Computed values

When ScRhF6 (scandium rhodium fluoride) (R-3) is calculated with HSE06, the theoretical E_gap is 4.32 eV.

We ran r²SCAN on Nb3CuAl3Si2 (niobium copper aluminum silicide) (P-62m) and found that its Re εr at 633 nm wavelength is 0.57 and its absorptive part ε2 of the complex permittivity for 633 nm light is 29.